Task: estimate the r²SCAN result for Na3NiAu2Bi3 (P-62m).
Answer: energy of formation -0.26 eV per atom

Q: What does r²SCAN+rVV10 give for YSn2Se4 (Cmcm)?
A: The energy of formation is -0.99 eV per atom.

Q: What does r²SCAN give for BeMg2ZnSeTe3 (Amm2)?
A: The energy of formation is -0.83 eV per atom.

Task: estimate the r²SCAN result for Y$_{2}$(CN$_{2}$)NCl (Cmmm).
Answer: energy of formation -1.58 eV per atom

Q: What does r²SCAN+rVV10 give for NiF$_{2}$ (Pbcn)?
A: The energy of formation is -2.28 eV per atom.
Experiment gives NiF2 (P42/mnm) a formation enthalpy of -157.2 kcal/mol (298 K).

Task: estimate the SOGGA result for ScIn2S4 (Imma) (remark: doubtful: it includes the strain energy of another functional's geometry).
Answer: energy of formation -0.96 eV per atom

Q: What does LAK give for CsCu$_{2}$I$_{3}$ (Cmcm)?
A: The energy of formation is -0.75 eV per atom.

Q: What does r²SCAN give for YInS$_{2}$ (R$\bar{3}$m)?
A: The energy of formation is -1.65 eV per atom.

Q: What does r²SCAN give for BaBi$_{2}$O$_{5}$ (Cmcm)?
A: The energy of formation is -1.58 eV per atom.

Task: estimate the r²SCAN result for CaPd$_{2}$Al$_{2}$ (P4/nmm).
Answer: energy of formation -0.80 eV per atom

Task: estimate the r²SCAN result for Y12Ga9Ge11 (Amm2).
Answer: energy of formation -0.81 eV per atom

Q: What does r²SCAN give for C15 ZrFe$_{2}$ (Fd$\bar{3}$m)?
A: The energy of formation is -0.20 eV per atom.
As measured, it has a formation enthalpy of -75 kJ/mol, or -0.26 eV/atom.

Task: estimate the r²SCAN+U result for Sr$_{3}$Fe$_{2}$MoO$_{9}$ (P$\bar{3}$m1).
Answer: energy of formation -2.52 eV per atom

Q: What does SCAN+rVV10 give for KRbRuSe$_{2}$Cl$_{4}$ (I$\bar{4}$m2)?
A: The energy of formation is -1.07 eV per atom.

Task: estimate the r²SCAN result for TaFe4Ir (F-43m).
Answer: energy of formation -0.15 eV per atom

Q: What does PET-OMat-S (machine-learned potential) give for Ta$_{2}$VFeCo$_{2}$ (C2/m)?
A: The energy of formation is -0.25 eV per atom.

Q: What does r²SCAN give for Y3ScAs4 (Cmmm)?
A: The energy of formation is -1.74 eV per atom.

Task: estimate the r²SCAN result for Li$_{4}$Ag$_{4}$In (P$\bar{3}$m1).
Answer: energy of formation -0.19 eV per atom

Task: estimate the r²SCAN+rVV10 result for Cs$_{2}$KRuCl$_{6}$ (Fm$\bar{3}$m).
Answer: energy of formation -1.78 eV per atom

Task: estimate the r²SCAN result for TaNiSi (Pnma).
Answer: energy of formation -0.71 eV per atom

Task: estimate the r²SCAN result for CaIn12Sn6 (R-3).
Answer: energy of formation -0.01 eV per atom

Q: What does LDA give for Mg$_{2}$NiS$_{2}$O$_{2}$ (Cmmm)?
A: The energy of formation is -1.59 eV per atom.

Q: What does PET-OMat-S (machine-learned potential) give for SrLaPt$_{2}$As$_{2}$ (P$\bar{3}$m1)?
A: The energy of formation is -1.17 eV per atom.

Q: What does optB86b-vdW give for BSF (P$\bar{3}$m1)?
A: The energy of formation is -1.52 eV per atom.

Task: estimate the r²SCAN+SOC result for Sn2Se (P63/mmc) (remark: doubtful: it includes the strain energy of another functional's geometry).
Answer: energy of formation -0.02 eV per atom

Task: estimate the GGA-PBEsol result for FeAu$_{2}$Ag$_{6}$ (C2/m).
Answer: energy of formation 0.09 eV per atom

Task: estimate the r²SCAN result for AcGaWO6 (No. 149).
Answer: energy of formation -2.73 eV per atom

Task: estimate the r²SCAN result for Zr$_{13}$Zn$_{2}$ (P$\bar{1}$).
Answer: energy of formation -0.04 eV per atom

Task: estimate the r²SCAN result for Fe2Co5SiB2 (P4/mbm).
Answer: energy of formation -0.28 eV per atom

Task: estimate the r²SCAN result for Sc$_{11}$Ni$_{4}$Ga$_{9}$ (Cmmm).
Answer: energy of formation -0.67 eV per atom

Task: estimate the r²SCAN+U+rVV10 result for K$_{3}$Tl$_{3}$NiBr$_{8}$ (R$\bar{3}$m).
Answer: energy of formation -1.25 eV per atom

Task: estimate the MS-B86bl result for MgSnSi$_{2}$O$_{6}$ (C2/c) (remark: doubtful: it includes the strain energy of another functional's geometry).
Answer: energy of formation -2.33 eV per atom